With HSE06, we obtain for CuYIn intermetallic (P6_3/mmc, hexagonal) a unit cell volume of 131.2 Å³, a number of formula units Z of 2 and a volume per atom of 21.87 Å³. Calculations on C15H16N4O2 (P-1, triclinic) with r2SCAN+rVV10 yield a unit cell volume (Z = 2) of 643.1 Å³.